First-principles data

BiSn3Mg4Ba2 (No. 115) by DFT-r2SCAN => absolute value of eQV_zz/h at the bismuth nucleus 544 MHz, max. NQR freq. (Bi) 90.7 MHz
Al2CO (R-3m), electrons by r2SCAN + spin-orbit coupling => Seebeck coefficient S at T = 600 K and doping concentration 1e+18 cm⁻³ -439 μV K⁻¹, Seebeck coefficient S at T = 600 K and doping concentration 1e+19 cm⁻³ -246 μV K⁻¹, Seebeck coefficient S at T = 600 K and doping concentration 1e+20 cm⁻³ -89 μV K⁻¹
AuIrBa2 (No. 160), +2.4% (0001) biaxial strain, out-of-plane dimension fixed by DFT (LDA) => average v_F 2.086 10⁵ m/s, strain energy per atom 15.54 meV/atom, ⟨σ_∥⟩ (tension positive) 2.849 GPa
VTe2 (No. 164) by LDA (VWN) => mean density of states in a window of roughly ±0.2 eV centred on E_F 0.942 states/eV per atom, average v_F 1.956 10⁵ m/s, near-E_F spin polarization 49.32 %, maximum spin magnetic moment on a single atom 1.140 μ_B
Nb4MnO12 (No. 1) by r2SCAN+U => average manganese spin moment with its induced spin polarisation included 3 μ_B
TiZrO4 (No. 7) by r2SCAN+rVV10 => dn_avg/dP 0.38 10⁻³ per GPa, stress-optical constant C_max 7.78 per TPa, maximum acousto-optic figure of merit M_2 for longitudinal waves 1.09 10⁻¹⁵ s³/kg, maximum Brillouin figure of merit n⁷p²/(ρv) 154 10⁻⁹ m² s/kg
quartz (SiO2) (No. 154), Mg_Si–C_Si complex by PBE0 (remark: C_Si–Mg_Si can rearrange into a lower defect) => E(-1/0) - E_VBM 2.89 eV, E(-2/-1) - E_VBM 3.70 eV
Al2Cu2PdCoTi2 (No. 115) by DFT-r2SCAN => heat of formation -0.50 eV/atom